rhombohedral La2NiAlO6 (R-3)
functional: r2SCAN+rVV10
remark: another spin order may be lower
net magnetisation: 1.0 μB per formula unit

cubic Mn3Si (trimanganese silicide) (Fm-3m)
functional: DFT-LDA
net magnetic moment: 1.30 μB/formula unit

monoclinic CsAgTe (C2/m)
functional: r2SCAN+rVV10
total magnetic moment: 0.00 μB per formula unit

trigonal NiNb6S8 (P-3)
functional: r2SCAN+rVV10
remark: the magnetic order is undecided
magnetic moment per formula unit: 0.00 μB

cubic RhCo3C (Pm-3m)
functional: DFT (PBEsol)
remark: another spin order may be lower
net magnetic moment: 4.47 μB per formula unit

Ba2HoSbO6 (Fm-3m)
functional: r2SCAN meta-GGA
remark: 4f moments left out
total spin moment: 0.00 μB/formula unit

tetragonal Gd8Hf8O27 (P-4m2)
functional: r2SCAN meta-GGA
remark: the magnetic order is undecided
total spin moment: 0.00 μB/formula unit

orthorhombic perovskite sodium zinc fluoride
functional: HSE06 hybrid DFT
magnetic moment: 0.00 μB/formula unit

C15 ZrFe2
functional: HSE06 hybrid DFT
net moment per formula unit: 4.0 μB

cubic CeSn (Pm-3m)
functional: HSE03
remark: another spin order may be lower
total spin moment per formula unit: 1.23 μB

FeB-type LaSi (Pnma)
functional: MS2
magnetic moment per formula unit: 0.00 μB

LiBaGa3N4 (P2/m)
functional: r2SCAN meta-GGA
net magnetisation: 0.00 μB per formula unit

rhombohedral Sb2Se2S (R-3m)
functional: r2SCAN+rVV10
net moment per formula unit: 0.00 μB

SmS2 (P4/nmm)
functional: rVV10
remark: another spin order may be lower
magnetic moment: 5.17 μB/formula unit

cubic Ag2S (silver sulfide) (Pn-3m)
functional: HSE06 hybrid DFT
total magnetic moment per formula unit: 0.00 μB

rhombohedral LaLuFe2O6 (R32)
functional: PBEsol+SOC
remark: another spin order may be lower
net moment per formula unit: 7.11 μB